First-principles data

When Ni5AlP in P4/mmm is calculated with DFT-r2SCAN, the shear modulus G is 104 GPa, the Young's modulus is 267 GPa, the Poisson's ratio σ is 0.28, the crystal density is 7.45 g/cm3, the incompressibility K is 206 GPa and the universal anisotropy index (5G_V/GR + KV/KR − 6) is 0.19.

We ran DFT-HSE06 on RbThSe2Cl in P21/m and found that its calculated bandgap energy is 3.25 eV.

When YWB4 in Pbam is calculated with DFT-r2SCAN, the calculated bandgap energy is 0.29 eV.

When tetragonal ZrTi2MoGe2 in P4mm, tetragonal is calculated with optPBE-vdW, the heat of formation is -0.46 eV/atom.

We ran r2SCAN with spin–orbit coupling on CaPb2I6 in R-3m and found that its spin-splitting energy ΔE (VB) is 0.00 meV, its valence-band spin-splitting coefficient α is 0.00 eV Å, its spin splitting ΔCB is 0.00 meV and its spin-splitting coefficient αCB is 0.00 eV Å.

When La(OH)Br2 in P21/m is calculated with r2SCAN+rVV10, the energy above the convex hull is 31 meV atom⁻¹, the cohesion energy is 4.72 eV/atom and the crystal density is 5.08 g/cm3.

When Nb5B6(010) [Cmmm] grown on Nb3B4(001) [Immm] is calculated with r2SCAN+rVV10, the work of separation is 7.26 J m⁻², the minimum distance across the interface d_min is 2.58 Å and the work function of the film minus that of the substrate is 0.00569 eV.

We ran DFT-r2SCAN on Sr3Cu2F12 in Ia-3d and found that its K0 is 48 GPa.

We ran DFT-r2SCAN on Y3Ni2Zn in P4/mmm and found that its absorption cross section per particle volume (C_abs/V) for a small sphere immersed in water, 400 to 700 nm is 23 μm²/μm³ and its absorption cross section per particle volume (C_abs/V) for a small sphere immersed in water, 700 to 1350 nm is 7.7 μm²/μm³.

When tetragonal TiVSi in P4/nmm, tetragonal (ε_[100] = +2%, uniaxial) is calculated with MACE-MPA-0 (machine-learned potential), the frequency of the lowest Γ-point optical mode (negative values denote imaginary frequencies) is 153.1 cm^-1.

When triclinic Li4BiFeTe2O12 in P1, triclinic is calculated with DFT-r2SCAN, the largest local moment is 3.88 Bohr magnetons, the magnetic polarization J is 0.00 T and the energy by which FM order is favored over the best competing order is -18 meV per magnetic atom.

When a-Ge0.2Sb0.29Te0.44Se0.07 is calculated with DFT-r2SCAN (remark: a learned potential made the glass), the DC dielectric constant is 42.677.